Q: What does r2SCAN give for TiNiSi-type MnCoGe?
A: The theoretical energy band gap is 0.00 eV.

Task: estimate the r²SCAN0 result for Pb2HgSn3Se6 [C2/m].
Answer: theoretical energy band gap 1.16 eV

Q: What does r²SCAN+rVV10 give for Mg<sub>2</sub>In<sub>2</sub>S<sub>5</sub> [P3m1, No. 156]?
A: The theoretical energy band gap is 0.89 eV.

Task: estimate the HSE06 result for stannite-type Ag<sub>2</sub>ZnSnS<sub>4</sub>.
Answer: theoretical energy band gap 1.34 eV

Task: estimate the HSE06 result for Th<sub>4</sub>Fe<sub>13</sub>Sn<sub>5</sub> [P4/mbm, No. 127].
Answer: theoretical energy band gap 0.00 eV

Task: estimate the r²SCAN+rVV10 result for Cs<sub>4</sub>OCl<sub>2</sub> [C2/m, No. 12].
Answer: theoretical energy band gap 2.03 eV

Q: What does r2SCAN give for RbNi<sub>2</sub>S<sub>3</sub> [R-3m, No. 166]?
A: The theoretical energy band gap is 0.74 eV.

Q: What does HSE06 give for CrSe3 [P21/m]?
A: The theoretical energy band gap is 0.34 eV.

In the lab, KTa0.5Nb0.5O3 (alloy) shows a band gap of 3.6 eV.
Q: What does DD-r²SCANH give for ordered KTa<sub>0.5</sub>Nb<sub>0.5</sub>O<sub>3</sub> [Cm, No. 8]?
A: The theoretical energy band gap is 4.22 eV.

Task: estimate the HSE06 result for RbYbI<sub>3</sub> [Pnma, No. 62].
Answer: theoretical energy band gap 3.13 eV

Q: What does r2SCAN give for BiInV<sub>2</sub>O<sub>8</sub> [P-3m1, No. 164]?
A: The theoretical energy band gap is 3.15 eV.

Q: What does r²SCAN+rVV10 give for CeSe2Br2 [C2/m]?
A: The theoretical energy band gap is 0.60 eV.

Q: What does r²SCAN0 give for Cd3Mg3SeSTe4 [Cm] ((1+1) SL)?
A: The theoretical energy band gap is 2.88 eV.

Q: What does HSE06 give for KIn<sub>2</sub>CrCl<sub>6</sub> [P2<sub>1</sub>/c, No. 14]?
A: The theoretical energy band gap is 2.33 eV.

Q: What does r2SCAN give for Ba<sub>2</sub>SrAl<sub>2</sub>Sn<sub>2</sub> [Immm, No. 71]?
A: The theoretical energy band gap is 0.00 eV.

Q: What does rev-vdW-DF2 give for Sb<sub>4</sub>O<sub>2</sub>S<sub>2</sub>TeSe [P-1, No. 2] (P-1 ordering, 67% unlike pairs)?
A: The theoretical energy band gap is 0.54 eV.

Task: estimate the r2SCAN result for SrCrO<sub>2</sub> [Cmcm, No. 63].
Answer: theoretical energy band gap 1.48 eV

Q: What does r²SCAN+rVV10 give for C24H32N2O4 [P-1]?
A: The theoretical energy band gap is 2.66 eV.

Q: What does HSE06 give for SrAg<sub>2</sub>ZnF<sub>6</sub> [P2<sub>1</sub>/c, No. 14]?
A: The theoretical energy band gap is 3.91 eV.

Task: estimate the evGW0@PBEsol result for InGa<sub>3</sub>Al<sub>2</sub>N<sub>6</sub> [C222, No. 21].
Answer: theoretical energy band gap 2.99 eV

Task: estimate the HSE06 result for CeV4O12 [I41/acd].
Answer: theoretical energy band gap 3.14 eV

Task: estimate the r2SCAN result for ErAu<sub>4</sub> [I4/m, No. 87] (remark: 4f levels left out).
Answer: theoretical energy band gap 0.00 eV

Task: estimate the DD-RSH-CAM result for RbCdSbBr2Cl4 [No. 5].
Answer: theoretical energy band gap 5.38 eV

Q: What does r2SCAN give for TiMoN<sub>2</sub> [P6<sub>3</sub>/mmc, No. 194]?
A: The theoretical energy band gap is 0.00 eV.

In experiments on SiO2 (phase not stated), the band gap is 9.0 eV (indirect).
Task: estimate the HSE06 result for SiO<sub>2</sub> [P6<sub>3</sub>22, No. 182].
Answer: theoretical energy band gap 7.32 eV

Q: What does HSE06 give for Mg4P2O [I4/mmm]?
A: The theoretical energy band gap is 2.24 eV.

Task: estimate the HSE06 result for TlTeI<sub>3</sub> [P1, No. 1].
Answer: theoretical energy band gap 2.12 eV

Task: estimate the r²SCAN+rVV10 result for Be3TeS2 [Cmc21].
Answer: theoretical energy band gap 3.31 eV

Task: estimate the LDA result for C<sub>4</sub>Cl<sub>3</sub>CoO<sub>4</sub>Sn [R3, No. 146].
Answer: theoretical energy band gap 2.87 eV

Task: estimate the r2SCAN result for SrNi<sub>3</sub>Ge<sub>2</sub> [C2/m, No. 12].
Answer: theoretical energy band gap 0.00 eV

Task: estimate the HSE06 result for ordered Mg<sub>0.5</sub>Cd<sub>0.5</sub>S<sub>0.5</sub>Te<sub>0.5</sub> [R3m, No. 160].
Answer: theoretical energy band gap 1.60 eV

Task: estimate the HSE06 result for In<sub>3</sub>CrO<sub>6</sub> [Ia-3, No. 206].
Answer: theoretical energy band gap 3.25 eV